Formula; Symmetry; System; Method; Surface ionization potential (IP) [eV]
HfPt4Sb4Ti2(001) surface; I-42m; half a layer of Pt termination above HfSb2, from the bulk band edges; HSE06; 5.13